Computed values

1. ScInS2 [R3m], negative charge carriers (e⁻): r2SCAN + SOC (remark: The undoped crystal's own electrons and holes change the coefficient by 10 μV/K or more up to 10¹⁸ per cm³ at 600 K and up to 10¹⁹ at 900 K, and the second set's often at heavier doping and lower temperature too. Those values hang on the gap, and on giving electrons and holes the same relaxation time. r2SCAN usually makes a gap too narrow. HSE06 gives these bands a gap of 0.88 eV) Seebeck coefficient (1e+18 cm⁻³ doping, 600 K) -449 μV K⁻¹, Seebeck coefficient (1e+19 cm⁻³ doping, 600 K) -426 μV K⁻¹, Seebeck coefficient (1e+20 cm⁻³ doping, 600 K) -239 μV K⁻¹, Seebeck coefficient (1e+21 cm⁻³ doping, 600 K) -102 μV K⁻¹